First-principles data

Compound, Symmetry, Case, Theory, Remark, net spin moment [μB per atom]
NiVO4, C2/c, -, HSE06, the magnetic order is undecided, 0.0
BaCuIrO6, C2, -, r2SCAN, -, 0.0
orthorhombic Gd2ZrO5, Cmcm, -, r2SCAN, -, 0.0
monoclinic Ca2AcRuO6, Pc, -, r2SCAN, -, 0.0
rhombohedral BiMgFe2O6, R3, -, r²SCAN+U, -, 0.1
hexagonal Ti3Ni2Zn3, P-62m, -, r2SCAN, -, 0.0
tetragonal Pt3Ni, P4/mmm, uniaxial strain ∥ [001]: -0.8%, WC, -, 0.3
LiZr3Te6, P-3m1, -, rev-vdW-DF2, -, 0.0
UAsTe, P4/nmm, "(100) surface, 4.1 Å film", PBEsol+SOC, doubtful, 0.2
orthorhombic NiTeO3, Pnma, -, r²SCAN+U, -, 0.0
Tl2Ni(SeO4)2·6H2O, P21/c, -, r²SCAN+U, -, 0.1
rhombohedral TiIn2AlO6, R3, (0001) plane strained biaxially by -1%, LDA, -, 0.1
tetragonal Sc3MgSi, P4/nmm, -, r2SCAN, the magnetic order is undecided, 0.0
triclinic CsScHf7O16, P1, -, r²SCAN0, -, 0.0
PbIn2CrF8, P-1, -, r²SCAN+U, -, 0.3
tetragonal TmNb2Al4, I4/mmm, -, r²SCAN+rVV10, 4f moments left out, 0.0